DFT results

r2SCAN predicts that Ti2N2F in C2/c has a total magnetic moment per formula unit of 0.00 μB. r2SCAN gives η-carbide-type Ti3Zn3O a net magnetic moment of 0.00 μB/formula unit.